According to PET-OMat-S (machine-learned potential), a Ge-on-Al substitution (site 2 of 3) in TiCu₆Al₆ (space group C2/m) (1-in-12 replacement) has a ΔE_sub of 0.61 eV.

At the LDA level, S substituting for Se (site 1 of 2) in Sc8As3PSe4 (space group R-3m) (1 in 8) (remark: doubtful: it includes the strain energy of another functional's geometry) shows a ΔE_sub of -0.55 eV.

According to r²SCAN+SOC, Mo substituting for V in Y2VIr3 (space group R-3m) (1 in 4) has a ΔE_sub of 0.67 eV.

At the r²SCAN+rVV10+SOC level, an Y-on-Sr substitution (12-fold site) in Sr₂Ta₂O₇ (space group Cmcm) (1-in-8 replacement) shows a ΔE_sub of 0.78 eV.

At the r²SCAN+SOC level, a P-on-N substitution (next to 3 Hf and 3 Sc) in Sc₂HfN₃ (space group P3̄m1) (1-in-12 replacement) shows a ΔE_sub of 3.61 eV.

At the r²SCAN+SOC level, a Mo-on-W substitution in NbWCr₂ (space group P4/mmm) (1-in-8 replacement) (remark: doubtful: it includes the strain energy of another functional's geometry) shows a ΔE_sub of 0.07 eV.

According to PBEsol, Al substituting for Fe (site 2 of 5) in Fe5Co2Ni (space group R3m) (1 in 20) has a ΔE_sub of -1.25 eV.

According to PBEsol, a P-on-O substitution (site 2 of 3) in BaSn₂O₃ (space group Pca2₁) (1-in-12 replacement) has a ΔE_sub of 4.14 eV.